Calculated properties

DFT-HSE06 gives hafnium-site indium (In_{Hf}) in a-Al0.25Hf0.125O0.625 (site-averaged) (remark: this method failed its lab check; a learned potential made the glass) a trap level Et − Ev (0/−1) of 1.15 eV, a trap depth Ec − Et (0/−1) of 4.58 eV, a trap level Et − Ev (−1/−2) of 5.27 eV, a trap depth Ec − Et (−1/−2) of 0.46 eV, a trap level Et − Ev (−2/−3) of 4.20 eV and a trap depth Ec − Et (−2/−3) of 1.53 eV.